First-principles data

compound, symmetry, theory, minimum tantalum–carbon bond distance d_min [Å], minimum nickel–sulfur bond distance d_min [Å], minimum tantalum–sulfur bond distance d_min [Å]
Ta8NiC4S8, R-3m, r²SCAN, 2.21, 2.41, 2.48